Simulation summary

At the r2SCAN level, monoclinic MoMnLiO4F (Cc, No. 9) shows a volume of the unit cell of 848.6 Å³ and a number of atoms in the cell of 64.
According to HSE06, monoclinic Cd3Se2Te (Cc, No. 9) has a volume of the unit cell (24 atoms) of 743.8 Å³.
At the r2SCAN level, cubic IrLaSi (P213, No. 198) shows a volume of the unit cell (12 atoms) of 263.6 Å³.
At the PBEsol level, tetragonal Ag2Co4NbTi (P-4m2, No. 115) shows a volume of the unit cell (8 atoms) of 103.2 Å³.
According to HSE06, tetragonal Sn4YSr (I-4m2, No. 119) has a volume of the unit cell (Z = 2) of 366.5 Å³ and a volume per atom of 30.54 Å³.
According to PET-MAD-S 1.6 (machine-learned potential), NaRhSSe (R3m) has a volume of the unit cell (hexagonal axes) of 231.8 Å³ and a number of atoms in the cell of 12.
According to MACE-MPA-0+D3(BJ) (machine-learned potential), HfZr2S4Se2 (Cm) has a volume of the unit cell (Z = 2) of 408.6 Å³.
At the PBEsol level, Ti3C2V (P63/mmc) shows a volume of the unit cell (Z = 2) of 143.8 Å³.